crystal  space group  functional  unit cell volume (hexagonal axes, 21 atoms) [Å³]
V2Mo2Al3  R-3m  r2SCAN-L  303.9